Sc$_5$SbSe$_5$ in C2/m, no. 12 was studied in r2SCAN meta-GGA, where its states at the Fermi level equals 0.37 per eV per atom. Within r2SCAN meta-GGA, VMn$_2$Pd$_6$ in Fmmm, no. 69 is found to have a states at the Fermi level of 0.35 per eV per atom. Hf$_5$Ge$_4$ in Pnma, no. 62 was studied in r2SCAN meta-GGA, where its states at the Fermi level equals 0.36 per eV per atom. CaRh$_4$In$_3$ in P4/mmm, no. 123 was studied in r2SCAN meta-GGA, where its states at the Fermi level equals 0.17 per eV per atom. Within r2SCAN meta-GGA, La$_6$Zr$_8$F$_{47}$ in C2, no. 5 is found to have a states at the Fermi level of 0.18 per eV per atom. Ho4PdGa12 in Im-3m was studied in r2SCAN meta-GGA, where its states at the Fermi level equals 0.18 per eV per atom. Within r2SCAN meta-GGA, Mg6CuZn in I4/mmm is found to have a states at the Fermi level of 0.36 per eV per atom. Within r2SCAN meta-GGA, Hf$_2$Mn$_4$Al$_3$C$_3$ in C2/c, no. 15 is found to have a states at the Fermi level of 0.39 per eV per atom. Ba3GaO5 in I4/mcm was studied in r2SCAN meta-GGA, where its states at the Fermi level equals 0.58 per eV per atom. Ca$_3$Cu$_2$Ga$_7$ in R-3m, no. 166 was studied in r2SCAN meta-GGA, where its states at the Fermi level equals 0.33 per eV per atom. Within r2SCAN meta-GGA, YZrCu$_4$ in Pmmm, no. 47 is found to have a states at the Fermi level of 0.65 per eV per atom. Within r2SCAN meta-GGA, Co$_8$Ni$_3$ in C2/m, no. 12 is found to have a states at the Fermi level of 0.75 per eV per atom. Within r2SCAN meta-GGA, MgTiNb in Cmme, no. 67 is found to have a states at the Fermi level of 0.88 per eV per atom. Within r2SCAN+rVV10, Y$_4$SbTe$_3$ in Pm-3m, no. 221 is found to have a states at the Fermi level of 0.48 per eV per atom. Within r2SCAN meta-GGA, Cu$_4$AgZn$_5$ in P4/mmm, no. 123 is found to have a states at the Fermi level of 0.25 per eV per atom. Cu$_2$Ag$_3$Zn$_7$ in P2/m, no. 10 was studied in r2SCAN meta-GGA, where its states at the Fermi level equals 0.21 per eV per atom. Within r2SCAN meta-GGA, NiGe$_{14}$Si$_{17}$ in Pm, no. 6 is found to have a states at the Fermi level of 0.068 per eV per atom. Within r2SCAN+rVV10, CaHfBi in P4/nmm, no. 129 is found to have a states at the Fermi level of 0.29 per eV per atom. Within r2SCAN meta-GGA, Y$_5$Ru$_4$Ag in P4/mmm, no. 123 is found to have a states at the Fermi level of 0.47 per eV per atom. Au2P2Se6 in C2/m was studied in r2SCAN+rVV10, where its states at the Fermi level equals 0.24 per eV per atom. MgAgP in P6$_3$/mmc, no. 194 was studied in r2SCAN meta-GGA, where its states at the Fermi level equals 0.014 per eV per atom. Pt$_6$In$_5$B$_2$ in P-62m, no. 189 was studied in r2SCAN meta-GGA, where its states at the Fermi level equals 0.21 per eV per atom. Within r2SCAN meta-GGA, MgPd4Sb in C2/m is found to have a states at the Fermi level of 0.43 per eV per atom. CaY$_5$As$_6$ in C2/m, no. 12 was studied in r2SCAN+rVV10, where its states at the Fermi level equals 0.22 per eV per atom. Mg$_2$CoPt$_9$ in P4/mmm, no. 123 was studied in r2SCAN meta-GGA, where its states at the Fermi level equals 0.76 per eV per atom. Within r2SCAN meta-GGA, Lu$_2$Au$_2$In in P4/mbm, no. 127 is found to have a states at the Fermi level of 0.47 per eV per atom. Within r2SCAN meta-GGA, Fe$_4$GaSb$_{12}$ in Im-3, no. 204 is found to have a states at the Fermi level of 0.25 per eV per atom. Within r2SCAN+rVV10, La$_6$Bi$_2$Sb$_3$Se in C2/m, no. 12 is found to have a states at the Fermi level of 0.23 per eV per atom. Within r2SCAN meta-GGA, Ca4RhAu in P4/mmm is found to have a states at the Fermi level of 0.33 per eV per atom. MnPd$_3$Au$_2$ in Cmmm, no. 65 was studied in r2SCAN meta-GGA, where its states at the Fermi level equals 0.33 per eV per atom. Sr$_2$Rh$_3$PdAs$_4$ in P-4m2, no. 115 was studied in r2SCAN meta-GGA, where its states at the Fermi level equals 0.57 per eV per atom. Hf$_4$CuGe$_4$ in C2/m, no. 12 was studied in r2SCAN meta-GGA, where its states at the Fermi level equals 0.36 per eV per atom.